{"compound": "Ti12NiAl3", "space_group": "P4/mmm", "method": "DFT (r2SCAN)", "electric field gradient V_zz at Ni [×10²¹ V/m²]": -1.76, "(V_xx − V_yy)/V_zz at the Ni site": 0.23, "magnitude of the Ni quadrupole coupling constant [MHz]": 6.89, "highest-frequency Ni NQR line [MHz]": 3.47}